First-principles data

Ga12ZnMg3 (P4/mmm); r2SCAN; nearest-neighbour spacing d(Ga–Ga): 2.86 Å; minimum Zn–Ga interatomic distance: 2.86 Å; minimum Mg–Ga interatomic distance: 2.92 Å